- BaO8P2Sr2 (R-3m): r²SCAN calculated least direct gap slope with log volume -3.36 eV, hydrostatic bulk modulus 90.7 GPa
- BaCaAgAu (Amm2): r²SCAN wavelength (dip in reflectance) 520 nm, reflectance (dip in reflectance) 47 %
- I6InRh (C2): r²SCAN shifted to the HSE06 gap + spin-orbit coupling calculated onset above band gap 0.23 eV, onset of direct absorption at 10 per μm 2.28 eV, direct absorption at 589 nm 0.00 per μm, efficiency of an ideal solar cell 0.5 μm thick by direct absorption 16.0 %
- Rh2Si3Zr3 (Cmcm): r²SCAN mean Bader charge (Zr) 1.50 e, mean Bader charge (Rh) -1.30 e, mean Bader charge (Si) -0.63 e
- TiSi3C4 (P3m1): PET-OMAD-S (machine-learned potential) bulk modulus 195 GPa
- orthorhombic silver niobate (Pbcm): r²SCAN formation energy -2.08 eV/atom
- Al2LiNaTe4 (I-4): r²SCAN + spin-orbit coupling valence split off energy 0.79 eV, valence spin splitting 7 meV, valence spin splitting coefficient α 0.19 eV Å, conduction spin splitting 0.00 meV
- ordered Cd0.5Zn0.5Se (R3m), electron carriers: HSE06 + spin-orbit coupling Seebeck coefficient at 300 K (doping 1e+18 per cm³) -230 μV/K, Seebeck coefficient at 300 K (doping 1e+19 per cm³) -80 μV/K, Seebeck coefficient at 300 K (doping 1e+20 per cm³) -22 μV/K
- potassium hexabromoosmate (I4/mmm): r²SCAN+rVV10 density 4.64 g/cm³
- CGaN5Sr4 (P21/c), (001)-oriented surface, outermost layer 2 Sr, subsurface N: r²SCAN surface energy 0.98 J/m2
- N2OsSr2 (C2/m): r²SCAN formation energy -0.55 eV/atom
- C2KO6Tl (R-3): mBEEF (remark: doubtful) hole mass (harmonic mean over directions) 3.436 m_e
- La0.53Al0.29Sr0.18O1.41 glass: r²SCAN+rVV10 (remark: a learned potential made the glass; this method failed its lab check; its conductivities tend to be low) Allen-Feldman thermal conductivity (100 K) 0.402 W/(m K), Allen-Feldman thermal conductivity (150 K) 0.530 W/(m K), Allen-Feldman thermal conductivity (200 K) 0.613 W/(m K), Allen-Feldman thermal conductivity (250 K) 0.667 W/(m K), Allen-Feldman thermal conductivity (400 K) 0.747 W/(m K), Allen-Feldman thermal conductivity (500 K) 0.771 W/(m K)
- Al4As3N (Amm2), under an applied pressure of 6 GPa: r²SCAN density of states within about 0.2 eV of the Fermi level 0.080 states/eV per atom
- In2F3 (C2/m), (010) surface, 4.3 Å film: AM05 surface electron affinity 3.61 eV
- Hf4N4Nb (I4/m): GGA-PBEsol (remark: doubtful: two programs disagree under PBEsol) formation energy -1.65 eV/atom